DFT results

Compound; Space group; Theory; Remark; Result
HfNi₂Si₃ (hafnium nickel silicide); I4/mmm; r²SCAN; -; total moment μ_tot 0.00 μB per formula unit
Li₂SnI₆ (lithium tin iodide); P3̄1m; r2SCAN+rVV10; -; net magnetic moment 0.00 μB/formula unit
olivine-type Mg₂SnSe₄; -; r²SCAN; -; net moment per formula unit 0.00 μB
Ni₆AlSi (nickel aluminum silicide); P4/mmm; LDA; -; net moment 0.01 μB/formula unit
PrHf₂F₁₁ (praseodymium hafnium fluoride); Ibam; r²SCAN; 4f moments left out; net moment 0.00 μB/formula unit
MnRuCo₂Pb₂ intermetallic; P3̄m1; PBEsol; another spin order may be lower; total moment μ_tot 5.5 μB per formula unit
defect chalcopyrite magnesium gallium selenide; -; HSE06+D3; -; total spin moment 0.00 μB/formula unit
potassium hexachloromolybdate(III); Fm3̄m; AM05; another spin order may be lower; magnetic moment 3.0 μB/formula unit
InGeSi; C2/m; r²SCAN; -; total spin moment 0.00 μB/formula unit
LaCu₂O₄ (lanthanum copper oxide); I4₁/a; optPBE-vdW; other calculations of this phase find no net moment; total magnetic moment per formula unit 0.88 μB
Cu2MgS2; P-3m1; r²SCAN; -; magnetic moment 0.00 μB/formula unit
Hf₂Zr₃Ir₃H (hafnium zirconium iridium hydride); P6₃/mcm; r²SCAN; -; total magnetic moment 0.00 μB per formula unit
Cs2CaO2; Ibam; PBE; -; total spin moment 0.00 μB per formula unit
Ag2ZnSiSe4; I222; r2SCAN+rVV10; -; net magnetic moment 0.00 μB/formula unit
NiCoGaO₄ (nickel cobalt gallium oxide); P4₁22; r2SCAN+U; -; net moment 0.00 μB/formula unit
CaPd₂In₇ intermetallic; I4/mmm; r²SCAN; -; total moment μ_tot 0.00 μB per formula unit